Calculated properties

BLYP predicts that PdAuNiSn2 (P3m1, no. 156) has a unit cell volume of 102.9 Å³ and a number of formula units Z of 1.

r2SCAN+U+rVV10 predicts that Ba4CaCu2O6(CO3) (Amm2, no. 38) has a unit cell volume (Z = 2) of 536.5 Å³.

MACE-MPA-0 (machine-learned potential) gives MgMnCoPt (F-43m, no. 216) a unit cell volume (16 atoms) of 225.0 Å³.

MACE-MPA-0 (machine-learned potential) gives AlGa3N3As (Cm) a unit cell volume of 222.3 Å³ and a number of atoms in the cell of 16.

LDA gives ScRhIn5 (P4/mmm, no. 123) a unit cell volume (7 atoms) of 143.8 Å³ and a volume per atom of 20.54 Å³.

r2SCAN gives huntite-type YAB a unit cell volume (hexagonal axes, 60 atoms) of 539.4 Å³.

revTPSS predicts that Pb4GeSn3 (P2, no. 3) has a unit cell volume of 294.1 Å³ and a number of atoms in the cell of 8.

r2SCAN predicts that RbCaCl3 (P4/mbm) has a unit cell volume (10 atoms) of 302.0 Å³ and a volume per atom of 30.20 Å³.

WC predicts that cubic LaCuO3 has a unit cell volume (Z = 1) of 56.08 Å³.

optB88-vdW gives tetragonal strontium hafnate a unit cell volume (20 atoms) of 274.3 Å³.

r2SCAN+rVV10 predicts that AcSn2Br7 (Pmn21) has a unit cell volume of 656.8 Å³ and a number of atoms in the cell of 20.

HSE06 gives BaBeSiO4 (F-43m, no. 216) a unit cell volume of 402.1 Å³ and a number of atoms in the cell of 28.

r2SCAN predicts that Sr2Ag9Zn8 (R-3m, no. 166) has a unit cell volume (hexagonal axes, Z = 3) of 1056 Å³.

PET-OMat-S+D3(BJ) (machine-learned potential) predicts that In2TeSe (Cm, no. 8) has a unit cell volume of 906.3 Å³ and a number of formula units Z of 8.

PBEsol predicts that Lu4IrAuAg2 (R-3m, no. 166) has a unit cell volume (hexagonal axes, Z = 3) of 485.9 Å³ and a volume per atom of 20.24 Å³.

r2SCAN+rVV10 predicts that Tl2ICl (R3m, no. 160) has a unit cell volume (hexagonal axes) of 439.6 Å³ and a number of formula units Z of 3.